formula, symmetry, theory, remark, result
AgLa2C3O9F, "P-6m2, #187", SevenNet-l3i5 (machine-learned potential), -, unit cell volume (Z = 1) 204.7 Å³
Ba4PoI4, C2/m, r²SCAN, -, volume of the conventional unit cell (Z = 2) 857.4 Å³
In2Ga3As4Sb, "Imm2, #44", GGA-PBEsol, -, unit cell volume 519.8 Å³; number of formula units Z 2; volume per atom 25.99 Å³
CdHfO3, "R-3, #148", r²SCAN, -, "unit cell volume (hexagonal axes, 30 atoms) 394.2 Å³"
Ti2NbB4, "Pmm2, #25", GGA-PBEsol, -, unit-cell volume (Z = 1) 68.18 Å³
Pb2Sn2S3Se, "R-3m, #166", MACE-MPA-0 (machine-learned potential), -, "unit-cell volume (hexagonal axes, 24 atoms) 643.9 Å³"
SnMoGe2, "Pmc21, #26", AM05, -, unit-cell volume (8 atoms) 160.5 Å³
BiSnF5, "P4mm, #99", r2SCAN+rVV10, -, conventional cell volume 105.2 Å³; number of atoms in the cell 7
Si5C3Ge2, "Imm2, #44", r²SCAN, doubtful: it relaxed to a cell whose proportions differ from the given one's by over 8%, unit cell volume 275.1 Å³; number of atoms in the cell 20; volume per atom 13.76 Å³
V2Ru3In, P4/mmm, GGA-PBEsol, -, unit cell volume (Z = 1) 85.20 Å³
Li2InGaSe2Te2, "Aem2, #39", PET-OMAD-S+D3(BJ) (machine-learned potential), -, volume of the conventional unit cell 836.5 Å³; number of formula units Z 4
KNa2As, "Fm-3m, #225", SCAN, -, volume of the conventional unit cell 391.9 Å³; number of atoms in the cell 16; volume per atom 24.49 Å³
WAs2Te2, "R3m, #160", r2SCAN+rVV10, -, volume of the unit cell (hexagonal axes) 389.5 Å³; number of atoms in the cell 15; volume per atom 25.97 Å³
CaMgSn2O6, R3, MACE-MPA-0 (machine-learned potential), -, unit cell volume (hexagonal axes) 380.3 Å³; number of formula units Z 3; volume per atom 12.68 Å³
Cu3AsS4, "P-43m, #215", r²SCAN, -, unit-cell volume 146.2 Å³; number of atoms in the cell 8; volume per atom 18.28 Å³
CdZn3SiO6, "R3m, #160", PBEsol0+SOC, -, "volume of the unit cell (hexagonal axes, Z = 3) 363.8 Å³"
GeAs2S4, "R-3m, #166", r2SCAN+rVV10, -, "unit cell volume (hexagonal axes, Z = 3) 421.3 Å³"
PrRh6Ge4, "P-6m2, #187", r²SCAN, -, cell volume V (11 atoms) 172.2 Å³
La3As2P, "P-3m1, #164", optB88-vdW, -, cell volume V (6 atoms) 175.4 Å³
InAl3Sb4, "I-42m, #121", GGA-PBEsol, -, volume of the unit cell 486.3 Å³; number of atoms in the cell 16
In2SiF6, "Fm-3m, #225", r2SCAN+rVV10, -, cell volume (Z = 4) 578.9 Å³
Li2Sn2S3, "C2/m, #12", r²SCAN, -, volume of the unit cell 686.0 Å³; number of formula units Z 4; volume per atom 24.50 Å³
ZrO2, "P42/nmc, #137", HSE06, -, volume of the unit cell 66.96 Å³; number of atoms in the cell 6
LiCrGe2O6, "P21/c, #14", LAK, -, cell volume (40 atoms) 446.4 Å³